r2SCAN with spin–orbit coupling predicts that bromine chloride [Cmcm] has an intrinsic conductivity per unit relaxation time (σ/τ) at T = 900 K of 8.3e-05 ×10¹⁸ per Ω m s.